Simulation summary

crystal  space group  functional  result
BaB2Se6 (001)/ZnSe (110) stack  -  r2SCAN+rVV10  ideal work of separation 0.223 J/m^2; shortest distance across the interface 3.54 Å; interface dipole -0.0157 eV
Sr3AlHO4  I4/mcm  r²SCAN  energy above hull (E_hull) 0.0 meV per atom; cohesive energy 5.28 eV atom⁻¹; density 4.65 g/cm^3